Computed values

compound; space group; theory; result
Ba3Zr2S7; P42/mnm; r2SCAN+rVV10; "average partial charge on barium by Bader partitioning 1.53 e; average partial charge on zirconium by Bader partitioning 2.20 e; average partial charge on sulfur by Bader partitioning -1.28 e"
ZrCo6As4; P-6m2, #187; DFT (r2SCAN); "average partial charge on zirconium by Bader partitioning 1.71 e; average partial charge on cobalt by Bader partitioning 0.09 e; average partial charge on arsenic by Bader partitioning -0.57 e"
CsSeO2Cl; P21/m, #11; DFT (r2SCAN); "average partial charge on cesium by Bader partitioning 0.91 e; average partial charge on selenium by Bader partitioning 1.85 e; average partial charge on chlorine by Bader partitioning -0.59 e; average partial charge on oxygen by Bader partitioning -1.09 e"
Pd8Au2Te; Immm, #71; DFT (r2SCAN); "average partial charge on palladium by Bader partitioning -0.02 e; average partial charge on gold by Bader partitioning -0.21 e; average partial charge on tellurium by Bader partitioning 0.55 e"
BaCu2P2; I4/mmm, #139; DFT (r2SCAN); "average partial charge on barium by Bader partitioning 1.25 e; average partial charge on copper by Bader partitioning 0.21 e; average partial charge on phosphorus by Bader partitioning -0.84 e"
La2Pd3CuAs4; P-4m2, #115; DFT (r2SCAN); "average partial charge on lanthanum by Bader partitioning 1.64 e; average partial charge on palladium by Bader partitioning -0.47 e; average partial charge on copper by Bader partitioning 0.09 e; average partial charge on arsenic by Bader partitioning -0.49 e"
Y2ZnSn; P21/m, #11; DFT (r2SCAN); "average partial charge on yttrium by Bader partitioning 1.56 e; average partial charge on zinc by Bader partitioning -1.35 e; average partial charge on tin by Bader partitioning -1.77 e"
Li3TbAs2; P-3m1, #164; DFT (r2SCAN); "average partial charge on lithium by Bader partitioning 0.85 e; average partial charge on terbium by Bader partitioning 1.73 e; average partial charge on arsenic by Bader partitioning -2.14 e"
Mn7Ti(PO4)12; P1, #1; r2SCAN+U; "average partial charge on manganese by Bader partitioning 2.17 e; average partial charge on titanium by Bader partitioning 2.51 e; average partial charge on phosphorus by Bader partitioning 3.90 e; average partial charge on oxygen by Bader partitioning -1.34 e"
MgIn3Bi; P-1, #2; r2SCAN+rVV10; "average partial charge on magnesium by Bader partitioning 1.42 e; average partial charge on indium by Bader partitioning -0.25 e; average partial charge on bismuth by Bader partitioning -0.67 e"
Na5TbW4O16; I41/a, #88; DFT (r2SCAN); "average partial charge on sodium by Bader partitioning 0.90 e; average partial charge on terbium by Bader partitioning 2.30 e; average partial charge on tungsten by Bader partitioning 2.96 e; average partial charge on oxygen by Bader partitioning -1.17 e"
Pd6CuIn; P4/mmm, #123; DFT (r2SCAN); "average partial charge on palladium by Bader partitioning -0.20 e; average partial charge on copper by Bader partitioning 0.31 e; average partial charge on indium by Bader partitioning 0.87 e"
Mn5Pt6Al; Cmmm; DFT (r2SCAN); "average partial charge on manganese by Bader partitioning 0.97 e; average partial charge on platinum by Bader partitioning -1.16 e; average partial charge on aluminum by Bader partitioning 2.08 e"
Ti2Rh5As; Pbam; DFT (r2SCAN); "average partial charge on titanium by Bader partitioning 1.56 e; average partial charge on rhodium by Bader partitioning -0.61 e; average partial charge on arsenic by Bader partitioning -0.06 e"
Y5Pd2Te2; Cmce, #64; r2SCAN+rVV10; "average partial charge on yttrium by Bader partitioning 1.58 e; average partial charge on palladium by Bader partitioning -2.37 e; average partial charge on tellurium by Bader partitioning -1.57 e"
SrCaAgAu; Amm2, #38; DFT (r2SCAN); "average partial charge on strontium by Bader partitioning 1.32 e; average partial charge on calcium by Bader partitioning 1.37 e; average partial charge on silver by Bader partitioning -1.15 e; average partial charge on gold by Bader partitioning -1.54 e"